Simulation summary

Mo19Si5 in Pmmm (spin-orbit: if heavy) was studied in isotropic Eliashberg theory in r²SCAN, where its superconducting temperature by isotropic Eliashberg theory equals 2.1 K.

Within rev-vdW-DF2, Li2RuBr6 in R-3 is found to have a calculated band gap of 0.00 eV.

Within r²SCAN+rVV10, the GeS monolayer/ZrTe2 interface is found to have a unrelaxed work of separation of 0.285 J/m², a spacing of 3.357 Å, a work function of the contact of 5.010 eV and a change of vacuum level on adding the sheet of -0.038 eV.

FrCrF5 in Pnma was studied in r²SCAN+U, where its energy above hull equals 0.0 meV/atom, its density equals 4.92 g/cm³ and its formation energy with spin-orbit coupling equals -2.872 eV/atom.

Within DFT-r2SCAN, TiFeRhAl(100) in F-43m (terminated by TiAl over FeRh, from the bulk band edges) is found to have a surface ionization energy of 4.10 eV.

Within r²SCAN+rVV10, Cs2In2Bi2O in C2/m is found to have a field gradient Vzz (Cs) of 2.38 ×10²¹ V/m², a field gradient's asymmetry (Cs) of 0.85, a quadrupole coupling size (Cs) of 0.197 MHz, a highest NQR line (Cs) of 0.039 MHz, a field gradient Vzz (In) of 3.00 ×10²¹ V/m² and a field gradient's asymmetry (In) of 0.10.

CaCrF4 in I4/mcm was studied in r²SCAN+U (remark: without LO-TO splitting), where its highest zone-center phonon frequency equals 486 cm-1.

Within r²SCAN+rVV10 shifted to the HSE06 gap, Rb4AgAuP2 in C2/m is found to have a refractive index at long wavelengths of 2.52, an electronic permittivity of 6.37, a refractive index at 589 nm of 3.14, a birefringence at long wavelengths of 0.515, a birefringence at 589 nm of 1.080 and an onset of direct absorption at 1 per μm of 2.12 eV.

Within DFT-r2SCAN, a lithium-for-indium substitution (LiIn) in InBi in P4/nmm (on 1 of 16 sublattice sites) (remark: doubtful: it relaxed to a cell whose proportions differ from the given one's by over 8%) is found to have a density of states within about 0.4 eV of the Fermi level of 0.370 states/eV per atom.

Within DFT-HSE06, La3PN5 in I4/mcm is found to have a sizes of the largest moments within atomic spheres (N) of 0.39 μB.

Within r²SCAN with HSE06 band edges, a selenium-for-oxygen substitution (SeO) in monoclinic Ga2O3 (site multiplicity 4, Wyckoff letter i, coordinates 0.16, 0, 0.61) (remark: further charges may be stable) is found to have a transition level above valence band (+4/+2) of 1.18 eV, a transition level below conduction band (+4/+2) of 3.00 eV, a transition level above valence band (+2/0) of 1.61 eV and a transition level below conduction band (+2/0) of 2.56 eV.

Within DFT-r2SCAN, the (010) surface of WIrCo2 in Cmcm (8.9 Å film) is found to have a density of states within about 0.2 eV of the Fermi level of 0.610 states/eV per atom, a spin polarisation near the Fermi level of -5.61 % and a largest spin moment on one atom of 1.301 μB.

3R-InSe (+3% shear deformation between [1-100] and [0001]) was studied in rVV10, where its energy relative to the unstrained cell equals 0.920 meV/atom and its shear stress equals 0.333 GPa.

Within r²SCAN+rVV10 with HSE06 band edges, the Ba2ZrO4 (001)/tetragonal BaTiO3 (100) interface is found to have a valence offset (film less substrate) of -0.31 eV and a conduction offset (film less substrate) of 1.01 eV.

Within DFT-HSE06, Y5AgIn4 in P4/mmm is found to have a calculated band gap of 0.00 eV.

Within PET-OMAD-S (machine-learned potential), Nb8Pd in Fmmm is found to have a bulk modulus of 162 GPa.

Fr2PuO5 in P4/mmm was studied in r²SCAN+U, where its sizes of spin moments (with spin-orbit coupling, Pu) equals 1.09 μB.

Cu2SnS2Te in Imm2 was studied in DFT-HSE06, where its calculated smallest direct gap equals 1.048 eV.

Within r²SCAN+rVV10, Sr2PtBr in P21/m is found to have a field gradient Vzz (Br) of -1.16 ×10²¹ V/m², a field gradient's asymmetry (Br) of 0.50, a quadrupole coupling size (Br) of 8.66 MHz and a highest NQR line (Br) of 4.51 MHz.

Co2GaGe in Fm-3m was studied in DFT (LDA), where its volume equals 11.4 Å³/atom.

AlB4N5 in Imm2 was studied in OFR2 (remark: doubtful), where its hole mass (harmonic mean over directions) equals 0.776 m_e.

Within HSE06 with spin–orbit coupling, Pb3SnTe4 in Pm-3m is found to have a undoped conductivity over relaxation time (300 K) of 2.7 ×10¹⁸ per Ω m s, a undoped conductivity over relaxation time (600 K) of 4.2 ×10¹⁸ per Ω m s and a undoped conductivity over relaxation time (900 K) of 6.5 ×10¹⁸ per Ω m s.

SrNi2F6 in P-31m was studied in r²SCAN+U, where its nearest neighbours (Ni–F) equals 2.01 Å and its nearest neighbours (Sr–F) equals 2.43 Å.

Within DFT-r2SCAN, the inner-shell 3d electrons of Mo atoms in Mo2C in P-31m (reference: molybdenum, in space group 229) is found to have a binding energy from the Fermi level of 228.01 eV, a binding energy shift of 0.11 eV, an initial state part of the shift of 0.31 eV and a screening part of the shift of -0.20 eV.